Simulation summary

* monoclinic NiPt2Se6 (No. 12): r²SCAN with spin–orbit coupling (remark: The undoped crystal's own electrons and holes change the coefficient by 10 μV/K or more up to 10²⁰ per cm³ at 300 K, up to 10²⁰ at 600 K and up to 10²¹ at 900 K, and the second set's often at heavier doping and lower temperature too. Those values, of which some even have their sign reversed, hang on the overlap, and on giving electrons and holes the same relaxation time. r2SCAN can close a real gap. HSE06 gives these bands a gap of 0.11 eV) ratio of electrical conductivity to relaxation time at 300 K without doping 12 ×10¹⁸ per Ω m s, ratio of electrical conductivity to relaxation time at 600 K without doping 18 ×10¹⁸ per Ω m s, ratio of electrical conductivity to relaxation time at 900 K without doping 24 ×10¹⁸ per Ω m s
* triclinic C22H28CoN2O10 (No. 2): r²SCAN+rVV10 volume per atom 9.1 Å³ per atom
* hexagonal HoGa3 (No. 194): r2SCAN bandwidth of hyperbolic dispersion 0.00 eV, average interband dielectric loss factor ε″ over the 800–2500 nm band 69
* monoclinic Sr3CaSiGeO8 (No. 5): MACE-MPA-0 (machine-learned potential) Hill shear modulus 33.23 GPa, Hill-averaged Young's modulus 87.57 GPa, highest zone-center phonon frequency of the computed cell 851.7 cm-1, enthalpy of mixing ΔH_mix from the F222 end members Sr4SiGeO8 and Ca4SiGeO8 9.742 meV/atom, isotropic Poisson ratio (VRH) 0.318, vL (polycrystal) 5.555 km/s
* orthorhombic AgCuHgSnSe4 (No. 39): PBEsol volume per atom 25.9 Å³ per atom
* orthorhombic Si2Se (No. 59): rev-vdW-DF2 total magnetic moment per atom 0.00 Bohr magnetons per atom
* tetragonal CaHfN2 (No. 129): r2SCAN G 34 GPa, tensile modulus 92 GPa
* orthorhombic Nb2Ni3Ru3 (No. 47): r2SCAN resistivity–mean free path product along the worst axis 19.7 ×10⁻¹⁶ Ω m², spin polarization of the current 4 %
* rhombohedral SrSn2As2(0001) grown on monoclinic Ni3Sn4(001): r²SCAN+rVV10 work of separation W_sep 0.92 J m⁻², smallest cross-interface atomic separation 2.53 Å, ΔΦ (SrSn2As2 relative to Ni3Sn4) -0.69 eV
* trigonal SrAlSnH (No. 156): r2SCAN G 34.2 GPa, tensile modulus 81.8 GPa, Poisson's ratio 0.19, density ρ 4.34 g/cc, bulk modulus −V(∂P/∂V) 41.7 GPa, universal anisotropy 0.83
* monoclinic PdPt6Cu5 (No. 10): r2SCAN Bader volume averaged over Pd sites 13.8 Å3, Bader volume averaged over Pt sites 16.8 Å3, Bader volume averaged over Cu sites 10.2 Å3
* triclinic Li6Ir2O7 (No. 2): r2SCAN effective electron mass at 9° to the c direction 2.0 m₀, electron effective mass along a direction 4° from [110] 5.5 m₀, electron effective mass along a direction 15° from [1−10] 23 m₀
* rock-salt CdS (Fm-3m): HSEsol calculated smallest direct band-gap energy Eg,dir 2.91 eV, calculated energy gap including spin-orbit interaction 1.09 eV, density ρ 6.13 g/cc, energy relative to the most stable decomposition products 103 meV/atom; vs experimental value: CdS (hexagonal, P63mc): density 4.82 g/cm³ (298 K); CdS (phase not stated): band gap 2.4 eV (bulk macrocrystals); CdS (wurtzite, P63mc): band gap 2.42 eV (at Γ)
* triclinic Ac2BiIrO8 (No. 2): r2SCAN mean on-site force constant Φii of Bi 392 N/m, mean on-site force constant Φii of Ac 174 N/m, mean on-site force constant Φii of Ir 712 N/m, mean on-site force constant Φii of O 174 N/m
* Sr2SiO4 (Fddd): r2SCAN E_hull 53 meV/atom, crystal binding energy relative to isolated atoms 6.05 eV/atom, density ρ 4.20 g/cc; vs experimental value: Sr2SiO4 (phase not stated): density 4.506 g/cm³
* MgCd2Zn2S5 (Imm2), +1% biaxial strain in the (001) plane, other dimensions held: PBEsol strain energy per atom 1.885 meV/atom, mean in-plane normal stress in the tension-positive convention 1.347 GPa
* monoclinic Sr2ScTaO6 (No. 14), Li incorporated on the Sr sublattice (Li_{Sr}), at the allowed chemical potentials that minimize its formation energy: r²SCAN with HSE06 band edges defect formation energy ΔHD,q (q = +1, EF = EV) 1.69 eV, defect formation energy ΔHD,q (q = 0, EF = EV) 2.22 eV, defect formation energy ΔHD,q (q = -1, EF = EV) 3.05 eV
* orthorhombic BiInSb2Se6 (No. 44): HSE06 calculated bandgap 0.00 eV
* orthorhombic BaGeS2 (No. 26): HSE06 calculated smallest direct band-gap energy Eg,dir 1.65 eV, calculated energy gap including spin-orbit interaction 1.54 eV
* trigonal RuIr2Si2 (No. 164): r2SCAN E_form -0.59 eV/atom
* triclinic C16H12CdN10S2(001) (No. 2), outermost layer H, subsurface CH, H, half a layer of C, half a layer of C, N, C and C: r²SCAN+rVV10 scalar surface stress ½ Tr f (positive if tensile) 0.0 N/m
* Ta2O5(100) covered by La(001): r²SCAN+rVV10 interfacial separation 0.62 Å
* Ba2Ag3Ga5 (P-4m2): r2SCAN Ba 5p electron count per atom (filled states) 5.9, occupied Ba 5p band center relative to the Fermi level -13.68 eV, Ag 4d electron count per atom (filled states) 9.8, occupied Ag 4d band center relative to the Fermi level -5.02 eV, Ga 4s electron count per atom (filled states) 1.3, occupied Ga 4s band center relative to the Fermi level -6.00 eV
* orthorhombic YThPd2 (No. 38): r2SCAN ⟨q_Bader⟩(Y) 1.67 e, ⟨q_Bader⟩(Th) 1.55 e, ⟨q_Bader⟩(Pd) -1.61 e
* triclinic HgVO3 (No. 2), n-type conduction: r²SCAN with spin–orbit coupling peak relaxation-time-normalized power factor at 300 K 9.9 ×10¹⁰ W/(m K² s), peak relaxation-time-normalized power factor at 600 K 19 ×10¹⁰ W/(m K² s), peak relaxation-time-normalized power factor at 900 K 23 ×10¹⁰ W/(m K² s)
* m = 4 monophosphate tungsten bronze W2O4(PO4): r²SCAN+U calculated total gap width in the non-metallic spin channel 2.85 eV
* monoclinic Au3P11 (No. 8): r2SCAN (remark: signs depend on the cell's orientation) piezoelectric stress coefficient e31 0.15 C/m², piezoelectric stress coefficient e32 0.18 C/m², piezoelectric stress coefficient e33 0.36 C/m², piezoelectric stress coefficient e35 -0.13 C/m²
* Rh2Si (Pnma): r2SCAN unscreened plasma frequency 3.1 eV, r.m.s. band velocity at the Fermi level 0.25 ×10⁶ m/s, logarithmic moment ωln of the Eliashberg function 18 meV, ħω̄_2 21 meV, EPC constant λ × second moment of the phonon energy ⟨ω²⟩ 220 meV², phonon energy ħω where cumulative λ(ω) reaches λ/2 18 meV
* Ba2Sc2O5 (Pbam): r2SCAN K0 108 GPa
* tetragonal UOAt (No. 129): r²SCAN+rVV10 E_hull 0.0 meV/atom, density ρ 9.76 g/cc, formation enthalpy with spin-orbit coupling -2.251 eV/atom
* tetragonal Mg2NiAu (No. 123): r2SCAN E_form -0.32 eV/atom
* tetragonal BaGaAsF (No. 129): r2SCAN main component Vzz of the EFG tensor at F -0.74 ×10²¹ V/m², EFG asymmetry parameter η at the F site 0.00